[hybrid DFT (HSE06)] 4H-carborundum [P63mc], Sc replacing Si (remark: shallow levels aren't counted): upper limit of the stable charge-state range = 0 e, minimum stable charge = -1 e